Calculated properties

1. trigonal CsRb2I3 in P-3m1: PET-MAD-S 1.6 (machine-learned potential) unit cell volume (6 atoms) 318.7 Å³, volume per atom 53.12 Å³
2. fluorite-type CuAl2 in Fm-3m: PBEsol unit cell volume 188.2 Å³, number of atoms in the cell 12
3. triclinic C10H9ClN4S in P-1: r²SCAN+rVV10 unit cell volume 544.5 Å³, number of formula units Z 2
4. orthorhombic La2Pd3 in Cmce: r²SCAN unit cell volume (Z = 4) 453.6 Å³
5. hcp In: PBE unit cell volume (2 atoms) 55.33 Å³
6. Ti3N4 in Pnma: HSE06 unit cell volume (28 atoms) 275.2 Å³
7. orthorhombic Lu2CoB6 in Pbam: r²SCAN unit cell volume (Z = 4) 352.4 Å³, volume per atom 9.790 Å³
8. monoclinic Al3GaO4 in C2: r²SCAN unit cell volume (16 atoms) 204.6 Å³
9. orthorhombic Ni5Si in Cmmm: r²SCAN unit cell volume 125.4 Å³, number of atoms in the cell 12
10. Cu8SeO3 in F-43m: LDA unit cell volume 687.0 Å³, number of atoms in the cell 48
11. monoclinic NaMg2AlSeS3 in Cm: MACE-MPA-0 (machine-learned potential) unit cell volume 384.8 Å³, number of atoms in the cell 16
12. rhombohedral AsI3 in R-3: CHGNet 0.3.0+D3(BJ) (machine-learned potential) unit cell volume (hexagonal axes, Z = 6) 884.7 Å³
13. cubic CaSrAgGa in F-43m: r²SCAN unit cell volume 433.5 Å³, number of formula units Z 4
14. ZrTi2PtSi4 in Pm: PET-OMat-S (machine-learned potential) unit cell volume 125.2 Å³, number of atoms in the cell 8
15. trigonal ZnCd5Te6 in P31m: Stillinger-Weber (force field) unit cell volume 395.9 Å³, number of formula units Z 1, volume per atom 32.99 Å³
16. orthorhombic PdGaAl in Pnma: PBEsol unit cell volume 204.0 Å³, number of formula units Z 4
17. monoclinic Hf3Zr3P2As2 in Cm: HISS unit cell volume 391.2 Å³, number of formula units Z 2, volume per atom 19.56 Å³
18. tetragonal AgNbO3 in P4mm: LDA unit cell volume (Z = 1) 60.59 Å³
19. tetragonal Ta6WMo in I4/mmm: r²SCAN unit cell volume 278.9 Å³, number of atoms in the cell 16
20. orthorhombic PdRuF8 in Imm2: PBE unit cell volume (20 atoms) 288.8 Å³
21. triclinic C12H10Dy2O16 in P-1: r²SCAN+rVV10 unit cell volume 391.6 Å³, number of formula units Z 1, volume per atom 9.790 Å³
22. hexagonal MoP: LDA unit cell volume (Z = 1) 27.96 Å³, volume per atom 13.98 Å³
23. monoclinic InGa3Al2P6 in Cm: PET-OMAD-S (machine-learned potential) unit cell volume 505.5 Å³, number of atoms in the cell 24
24. hexagonal Ir6MoSi6 in P6/mmm: MACE-MPA-0 (machine-learned potential) unit cell volume (13 atoms) 186.5 Å³